Calculated properties

Ba4Fe4O9 [Cmmm, No. 65]
functional: r2SCAN+U
cell volume: 517.5 Å³
number of formula units Z: 2